First-principles data

r2SCAN meta-GGA run on H-phase Ti2AlN finished: volumetric expansion from zero-point vibrations relative to the static lattice = 0.66 % of volume, V(300 K) = 13.19 A^3/atom, crystal density (300 K) = 4.30 g/cm3, static bulk modulus B0 = 167 GPa, incompressibility at 0 K = 163 GPa, incompressibility at 300 K = 161 GPa [observed: density = 4.31 g/cm³ (ceramic), bulk modulus = 169 GPa (MAX phase)]